Task: estimate the AMSET without the carriers' screening of phonons (r2SCAN's bands fitted to HSE06's, with spin-orbit coupling) result for CdAsP (I212121) (temperature: 600, bands: hse06, carriers: electrons, doping: 19).
Answer: 1/τ_POP (electrons, pure crystal, 600 K) 78.0 per ps and AMSET thermopower at n = 10¹⁹ cm⁻³ and T = 600 K -297 μV/K